crystal	symmetry	method	result
hexagonal Hf₆HgBi₂	P6̄2m, No. 189	r2SCAN	unit-cell volume 203.5 Å³; number of atoms in the cell 9; volume per atom 22.61 Å³
TaMoCSi	R3m	r2SCAN	unit cell volume (hexagonal axes) 162.7 Å³; number of atoms in the cell 12
tetragonal Ce₂PtIn₈	P4/mmm, No. 123	r2SCAN	unit cell volume (Z = 1) 272.5 Å³; volume per atom 24.77 Å³
tetragonal CaPt₃Si	I4mm, No. 107	r2SCAN	unit cell volume 177.8 Å³; number of formula units Z 2
rhombohedral Al₂BC	R3̄m, No. 166	r2SCAN	unit cell volume (hexagonal axes, 24 atoms) 263.0 Å³; volume per atom 10.96 Å³
cubic Nb₃W₅	Im3̄m, No. 229	vdW-DF2	cell volume V (Z = 2) 284.1 Å³
hexagonal Mo₂In₂C	P6₃/mmc, No. 194	r2SCAN	unit cell volume 166.8 Å³; number of atoms in the cell 10
cubic Ta₇CrFe₈Sb₈	F4̄3m, No. 216	r2SCAN	unit-cell volume (96 atoms) 1654 Å³
tetragonal BaAu₂BiSb	P4/nmm, No. 129	r2SCAN	unit cell volume 279.3 Å³; number of formula units Z 2
rhombohedral Ta₆Nb₇Te₂₆	R3̄c, No. 167	r2SCAN+D4	unit cell volume (hexagonal axes, Z = 6) 6816 Å³; volume per atom 29.13 Å³
monoclinic Sr₂Hf₃O₈	C2/m, No. 12	r2SCAN	unit cell volume 393.9 Å³; number of formula units Z 2; volume per atom 15.15 Å³
monoclinic Ca₂PdAuAl₂Ge₂	Pm, No. 6	PET-MAD-S 1.6 (machine-learned potential)	volume of the conventional unit cell (Z = 1) 169.7 Å³
In2Te3	I41md	MS-B86bl	volume of the conventional unit cell 886.5 Å³; number of formula units Z 4; volume per atom 44.32 Å³
SnSi5	C222	GFN1-xTB (tight binding)	volume of the conventional unit cell (Z = 4) 558.4 Å³
tetragonal RhPt₄Al₅	P4/m, No. 83	PBEsol	unit cell volume 141.3 Å³; number of atoms in the cell 10
BaIr2Cu	R3m	r2SCAN+SOC	conventional cell volume (hexagonal axes, 12 atoms) 273.4 Å³
Ir3Cu	I4/mmm	r2SCAN	unit cell volume (Z = 2) 109.7 Å³
monoclinic Li₂Ti₃VN₆	Pm, No. 6	r2SCAN	conventional cell volume 130.1 Å³; number of atoms in the cell 12
CoPtPdNi	P4mm	PBEsol	volume of the conventional unit cell 51.03 Å³; number of atoms in the cell 4; volume per atom 12.76 Å³
cubic Cd₆SnO₈	Fm3̄m, No. 225	PBEsol	unit cell volume (Z = 4) 815.9 Å³; volume per atom 13.60 Å³
rhombohedral Sr₃Pd₇Al₂	R3̄m, No. 166	PBEsol	volume of the conventional unit cell (hexagonal axes, 36 atoms) 683.1 Å³
Pa2Rh6B	P-3m1	r2SCAN	unit-cell volume 138.9 Å³; number of atoms in the cell 9; volume per atom 15.43 Å³
zinc-blende AlP	F-43m	PBE	cell volume V (8 atoms) 166.9 Å³; volume per atom 20.86 Å³
tetragonal BaSr₂Bi₄I₂	I4/mmm, No. 139	rev-vdW-DF2	unit cell volume 668.3 Å³; number of atoms in the cell 18
Tl6Ge2O7	P-3	r2SCAN	unit-cell volume (Z = 2) 699.9 Å³
tetragonal Sr₄Ti₃O₁₀	I4/mmm, No. 139	TM	volume of the unit cell 433.7 Å³; number of formula units Z 2
RbMnTi2O6	C2/m	r2SCAN+U+rVV10	volume of the conventional unit cell (40 atoms) 546.4 Å³
K2NaPuO5	Immm	r2SCAN+U	unit cell volume 310.7 Å³; number of atoms in the cell 18
tetragonal NbCu₂Ag	P4/mmm, No. 123	r2SCAN+SOC	cell volume V 58.54 Å³; number of formula units Z 1
tetragonal Ta₂Ir₂InSb	I4̄2d, No. 122	PBE	cell volume V 483.8 Å³; number of atoms in the cell 24; volume per atom 20.16 Å³
orthorhombic BaPbTi₂O₆	Amm2, No. 38	r2SCAN	unit cell volume (Z = 2) 255.5 Å³
triclinic Mg₄Ge₂SnSiN₈	P1, No. 1	PET-MAD-S 1.6 (machine-learned potential)	volume of the unit cell (16 atoms) 191.9 Å³